DFT results

- K2Sn(AsO4)2 (space group P-3), 119Sn Mössbauer spectrum: DFT-r2SCAN isomer shift at Sn nuclei (CaSnO3 or SnO2 standard) -0.08 mm/s, quadrupole splitting ΔE_Q of Sn 0.07 mm/s, EFG tensor eigenvalue V_zz for Sn -0.79 ×10²¹ V/m², η of the EFG at Sn 0.00
- Sc2SnC (space group R-3m), 119Sn Mössbauer spectrum: DFT-r2SCAN isomer shift at Sn nuclei (CaSnO3 or SnO2 standard) 2.22 mm/s, quadrupole splitting ΔE_Q of Sn 3.09 mm/s, EFG tensor eigenvalue V_zz for Sn -37.3 ×10²¹ V/m², η of the EFG at Sn 0.00